First-principles data

We ran r2SCAN shifted to the HSE06 gap on LiInMo₂O₈ (C2/c) and found that its refractive index at 589 nm (along b) is 2.26, its refractive index at 589 nm (at 16° from a) is 2.31 and its refractive index at 589 nm (at 14° from c) is 2.35.
When Ac2Cu2O5 (C2/m) is calculated with r2SCAN shifted to the HSE06 gap, the refractive index at 589 nm (at 51° from c) is 1.97, the refractive index at 589 nm (at 34° from a) is 2.26 and the refractive index at 589 nm (along b) is 3.28.
We ran r2SCAN+U+rVV10 shifted to the HSE06 gap on C2H14CuF8N2O4V2 (P-1) and found that its refractive index at 589 nm (at 14° from b) is 1.52, its refractive index at 589 nm (at 30° from a) is 1.57 and its refractive index at 589 nm (at 12° from c) is 1.69.
When YSeCl (Pmmn) is calculated with r2SCAN+rVV10 shifted to the HSE06 gap, the refractive index at 589 nm (along a) is 2.24, the refractive index at 589 nm (along b) is 2.44 and the refractive index at 589 nm (along c) is 2.13.